Simulation summary

crystal  symmetry  case  functional  calculated band-gap energy (Eg) in the PV cell [eV]
Ca4Mg3CdAs4I4  P-3m1  light: 450, lifetime: 1, gap: HSE06, bands: semilocal  HSE06, with r2SCAN's spin-orbit correction  2.12
CdZn2TeSe2  Cc  light: lamp, lifetime: 1, gap: HSE06, bands: semilocal  HSE06, with r2SCAN's spin-orbit correction  1.73